DFT results

Formula; Symmetry; Method; Result
orthorhombic HgZn₇Se₆Te₂; Amm2; DFT-PBEsol; "cell volume (32 atoms) 781.7 Å³; volume per atom 24.43 Å³"
cubic Cd₃Y; Fm3̄m; DFT-PBE; "unit cell volume (Z = 4) 372.5 Å³; volume per atom 23.28 Å³"